Simulation summary

Within BEEF-vdW, CaLaIn4 [Imm2] is found to have a ΔH$_{f}$ of -0.42 eV/atom. Cu2MnSb [P4/mmm] was studied in r2SCAN, where its shear modulus equals 38.9 GPa, its elastic modulus (E) equals 103 GPa, its Poisson coefficient equals 0.32, its mass per unit volume equals 8.31 g/cc, its bulk modulus B equals 97.6 GPa and its A$_{U}$ equals 0.02. the trigonal CaCd$_{2}$Sb$_{2}$ (10$\bar{1}$1)/zinc-blende AlSb (110) interface was studied in r2SCAN+rVV10, where its interface separation energy equals 0.43 J m⁻², its shortest nearest-neighbour distance across the interface equals 2.58 angstrom and its interface dipole equals -0.85 eV. Within HSE06, a (100)-oriented surface of orthorhombic Al$_{4}$AgNiCo$_{2}$ [Cmmm, orthorhombic] (film 9.1 angstroms in thickness) is found to have a work function φ of 3.88 eV. Within PET-OMat-S (machine-learned potential), orthorhombic AlMnLi$_{2}$O$_{4}$ [Pmn2$_{1}$, orthorhombic] is found to have a Voigt–Reuss–Hill shear modulus of 42.46 GPa, an aggregate Young's modulus Y (VRH) of 108.4 GPa, a Poisson's ratio (Hill) of 0.277, a longitudinal wave velocity of the polycrystalline aggregate of 6.683 km/s, a v$_{t}$ (polycrystal) of 3.712 km/s and a Θ$_{D}$ (elastic) of 557.5 K. Within r2SCAN, a (10$\bar{1}$0)-oriented surface of trigonal AlBaSiH [P3m1, trigonal] (terminated by AlH over Si, from the bulk band edges) is found to have a surface IP of 5.70 eV. LuRuGa2 [P21/m] was studied in r2SCAN, where its ΔH$_{f}$ equals -0.60 eV/atom. Within N12, a Pb substitutional on In (site 4 of 5) in monoclinic AlIn$_{5}$As$_{3}$Sb$_{3}$ [Pm, monoclinic] (1 of 10 replaced) (remark: doubtful) is found to have a substitution energy of 0.87 eV. Within r2SCAN, orthorhombic AgCo$_{2}$Y$_{2}$ [Cmmm, orthorhombic] is found to have a plasma frequency of 2.80 eV, a Fermi velocity v$_{F}$ (rms) of 4.05 ×10⁵ m/s, a λ × ρ$_{0}$ of 26.3 ×10⁻¹⁶ Ω m², a ħω_p,min of 2.47 eV, a maximum plasma frequency of 3.17 eV and a resistivity–mean free path product along the best axis of 19.6 ×10⁻¹⁶ Ω m². tetragonal Ru$_{2}$CaC$_{2}$ [I4/mmm, tetragonal] was studied in r2SCAN, where its elastic tensor component C$_{11}$ equals 269 GPa, its elastic tensor component C$_{12}$ equals 138 GPa, its elastic tensor component C$_{13}$ equals 54.1 GPa, its elastic tensor component C$_{33}$ equals 132 GPa, its elastic tensor component C$_{44}$ equals 17.9 GPa and its elastic tensor component C$_{66}$ equals 181 GPa. Within PBEsol, monoclinic PtSnS$_{3}$Se [C2/m, monoclinic] is found to have a ΔH$_{f}$ of -0.44 eV/atom. Within rMS-RPBEl, an ultrathin sheet of SnTeS$_{4}$ is found to have a conduction band minimum below the vacuum level of 4.86 eV. scheelite holmium vanadate was studied in r2SCAN, where its phonon cut-off frequency ν$_{max}$ equals 921 cm^-1, its highest longitudinal-optic mode frequency at the Brillouin zone centre equals 920 cm^-1, its phonon band centre equals 388 cm^-1, its Debye temperature Θ$_{D}$ based on the mean phonon frequency ⟨ω⟩ equals 743 K, its maximum phonon gap equals 217 cm^-1 and its zero-point energy (ZPE) equals 72.1 meV per atom. K3ZnFe2F9 [C2] was studied in HSE06, where its magnitude of the largest Fe magnetic moment within atomic spheres equals 3.44 μ_B. HfVS2Se2 [No. 164] (at the lattice parameters of HfTaS2Se2) was studied in PBEsol+DMFT, where its largest screened d-shell local moment in the paramagnetic phase equals 0.921 μ_B, its max. d-shell μ$_{inst}$ equals 1.984 μ_B and its quasiparticle mass enhancement equals 1.903. Within r2SCAN, Y4Au3Zn [Pmm2] is found to have an electric field gradient V$_{zz}$ at Zn of 4.70 ×10²¹ V/m², an electric field gradient asymmetry η at the zinc nucleus of 0.12, a Zn NQCC (absolute value) of 13.9 MHz and a highest NQR transition frequency for Zn of 4.15 MHz. Within r2SCAN, CaYIr4Ge4 [P4/mmm] is found to have a L* of 72, a CIELAB a* of 2, a CIELAB b* (+ yellow, − blue) of 5 and a C*$_{ab}$ of 5. SrCaSF2 [P4/mmm] (2 + 2 superlattice) was studied in r2SCAN+D4, where its hole conductivity effective mass (directional harmonic mean) equals 0.951 m0. Ca2Au3In [Imm2] was studied in r2SCAN, where its R at λ = 450 nm equals 49 %, its R at λ = 550 nm equals 52 %, its R at λ = 633 nm equals 56 % and its R at λ = 650 nm equals 57 %. Within r2SCAN+U and HSE06, monoclinic Ni$_{3}$MgCa$_{4}$Si$_{8}$O$_{24}$ [C2, monoclinic] is found to have an elastic tensor component C$_{11}$ of 221 GPa, an elastic tensor component C$_{12}$ of 85.6 GPa, an elastic tensor component C$_{13}$ of 68.6 GPa, an elastic tensor component C$_{22}$ of 187 GPa, an elastic tensor component C$_{23}$ of 70.1 GPa and an elastic tensor component C$_{33}$ of 284 GPa. Within r2SCAN shifted to the HSE06 gap, monoclinic Fe$_{2}$La$_{2}$O$_{5}$S$_{2}$ [C2/m, monoclinic] is found to have a RI (long-wavelength limit) of 2.24, a high-frequency dielectric constant of 5.04, a real refractive index (589 nm) of 2.36, a birefringence in the long-wavelength limit of 0.249, an optical birefringence at 589 nm of 0.290 and an Abbe number of 14. monoclinic C$_{14}$H$_{10}$Br$_{2}$CuN$_{4}$ [P2$_{1}$/c, monoclinic] was studied in HSE06, where its calculated energy gap equals 2.76 eV. Within r2SCAN+rVV10, monoclinic Bi$_{4}$As$_{3}$Te [Pm, monoclinic] is found to have a shear modulus of 15.1 GPa, an elastic modulus (E) of 40.5 GPa, a Poisson coefficient of 0.34, a mass per unit volume of 8.45 g/cc, a bulk modulus B of 41.7 GPa and an A$_{U}$ of 5.6. Within r2SCAN, orthorhombic Fe$_{4}$Sc$_{3}$Ge$_{2}$Si$_{2}$ [Immm, orthorhombic] is found to have a calculated energy gap of 0.00 eV.